[HSEsol] RuCuP (No. 216), with the lattice vectors of RuPdP: theoretical band gap = 0.0 eV
[HSE06] cristobalite-type boron arsenate: theoretical band gap = 6.9 eV
[HSE06] YHf2NbO8 (No. 119): theoretical band gap = 4.2 eV
[HSE06] C12H16O3 (No. 2): theoretical band gap = 3.8 eV